C1 Ni3 Zn1 (space group Pm-3m, #221) by r2SCAN-L => cell volume 53.11 Å³, number of atoms in the cell 5, volume per atom 10.62 Å³